First-principles data

r2SCAN with the coupling to phonons predicts that ErNiRu (Imma) has a Sommerfeld constant γ from r2SCAN of 9.87 mJ/(mol K²).